DFT results

With r2SCAN with spin–orbit coupling, we obtain for TiMnLiO4 [C2/c] a MAE density of 1.18 MJ/m³ and a magneto-crystalline anisotropy energy E_MCA of 0.55 meV per magnetic atom.
Calculations on Ni6CrTi [P-6m2] with r2SCAN with spin–orbit coupling yield a MAE density of 0.10 MJ/m³ and a magneto-crystalline anisotropy energy E_MCA of 0.056 meV per magnetic atom.
Calculations on Sc2HfFe9 [R-3m] with r2SCAN with spin–orbit coupling yield a MAE density of -0.98 MJ/m³, a magneto-crystalline anisotropy energy E_MCA of -0.12 meV per magnetic atom and a spin magnetization μ₀M of 1.27 T.
With r2SCAN with spin–orbit coupling, we obtain for Mn2SrAsP [I4mm] a MAE density of 0.45 MJ/m³ and a magneto-crystalline anisotropy energy E_MCA of 0.15 meV per magnetic atom.
Calculations on CuMn2Hf3 [P4/mmm] with r2SCAN with spin–orbit coupling yield a MAE density of 17.5 MJ/m³, a magneto-crystalline anisotropy energy E_MCA of 5.8 meV per magnetic atom, a magnetocrystalline anisotropy field μ₀H_A of 89 T, a magnetic hardness parameter √(K/(μ₀M_s²)) of 9.45, a theoretical (BH)_max of 49 kJ/m³ and a spin magnetization μ₀M of 0.50 T.
With r2SCAN with spin–orbit coupling, we obtain for Ni3Pt2 [P21/m] a MAE density of 1.76 MJ/m³, a magneto-crystalline anisotropy energy E_MCA of 0.24 meV per magnetic atom, a magnetocrystalline anisotropy field μ₀H_A of 8.2 T, a magnetic hardness parameter √(K/(μ₀M_s²)) of 2.76, a theoretical (BH)_max of 58 kJ/m³ and a spin magnetization μ₀M of 0.54 T.
Calculations on TiMn4Pt15 [P4/mmm] with r2SCAN with spin–orbit coupling yield a MAE density of -0.71 MJ/m³, a magneto-crystalline anisotropy energy E_MCA of -0.33 meV per magnetic atom and a spin magnetization μ₀M of 0.73 T.
Calculations on Ir6FeMo [P4/mmm] with r2SCAN with spin–orbit coupling yield a MAE density of 2.40 MJ/m³ and a magneto-crystalline anisotropy energy E_MCA of 1.7 meV per magnetic atom.